1. MnNi5Pt6 (space group Cmmm): DFT-r2SCAN cell volume per atom 13.4 Å^3/atom
2. TaRu2Pd (space group P4/mmm): DFT-r2SCAN Re(ε) at 633 nm 12, dielectric loss factor ε″ at 633 nm wavelength 41
3. LaWGe3 (space group P63/mmc, hexagonal): DFT-r2SCAN R at λ = 450 nm 52 %, R at λ = 550 nm 50 %, R at λ = 633 nm 47 %, R at λ = 650 nm 47 %
4. Ba3Ni7Al2 (space group R-3m): DFT-r2SCAN cell volume per atom 18.8 Å^3/atom
5. CoGa4 (space group Im-3m): DFT-r2SCAN mass density 6.73 g/cc, energy above the convex hull of competing phases 69 meV per atom, cohesion energy 3.30 eV atom⁻¹, DOS at the Fermi level 0.50 per eV per atom
6. Ba2CuO2F2 (space group I4/mmm, tetragonal): r2SCAN+D3(BJ) cell volume per atom 15.8 Å^3/atom
7. AlGeO3 (space group P63/mcm): DFT-HSE06 calculated minimum direct band gap 5.03 eV, mass density 4.21 g/cc, energy above the convex hull of competing phases 7 meV per atom
8. Pd2ZnIn4 (space group R-3m, rhombohedral): DFT-r2SCAN EFG V_zz (Pd) -3.05 ×10²¹ V/m², quadrupole asymmetry parameter for palladium 0.00, magnitude of the Pd quadrupole coupling constant 48.6 MHz, highest ν_NQR(Pd) 14.6 MHz, EFG V_zz (Zn) -7.88 ×10²¹ V/m², quadrupole asymmetry parameter for zinc 0.00
9. A15 V3Au, -1.2% biaxial strain in the (001) plane: DFT-PBEsol (remark: doubtful: the average over energy may be far from the value at the Fermi level itself, and can even change the other way) DOS near E_F (about ±0.2 eV) 1.714 states/eV per atom
10. In3GaO6 (space group R-3, rhombohedral), (21-34) slab, InO-terminated, with InO2 beneath, from the bulk band edges: DFT-r2SCAN surface ionisation energy 6.51 eV
11. Ba2SrCaAu (space group P4/mmm): PET-OMat-S (machine-learned potential) frequency of the lowest Γ-point optical mode (negative values denote imaginary frequencies) 34.96 cm⁻¹
12. K2NiRh2Se6 (space group C2/m, monoclinic): DFT-r2SCAN ΔE_hull 15 meV per atom, cohesion energy 3.68 eV atom⁻¹, mass density 5.10 g/cc
13. Y6Rh2Ga (space group Immm, orthorhombic): DFT-r2SCAN Y-4d N(E_F) per eV per Y atom 0.75, Rh-4d N(E_F) per eV per Rh atom 0.16, Ga-4s N(E_F) per eV per Ga atom 0.032, Ga-4p N(E_F) per eV per Ga atom 0.33
14. La2Mn2O3Te2 (space group I4/mmm, tetragonal), -2.4% biaxial strain in the (100) plane, other dimensions held: DFT-r2SCAN frequency of the lowest Γ-point optical mode (negative values denote imaginary frequencies) 68.56 cm⁻¹
15. PtCoO2(0001) [R-3m]/NaF(100) [Fm-3m] interface: r2SCAN+rVV10 d_min (film–substrate) 2.20 Å, interface dipole potential step ΔV 2.90 eV
16. Mo3Fe (space group Pm-3n, cubic): PET-OMat-S (machine-learned potential) Hill-averaged shear modulus G_H 98.25 GPa, E_Hill 252.2 GPa, elastic stiffness constant C11 392.1 GPa, elastic stiffness constant C12 95.28 GPa, elastic stiffness constant C44 74.12 GPa, Poisson's ratio ν_H in the Hill approximation 0.284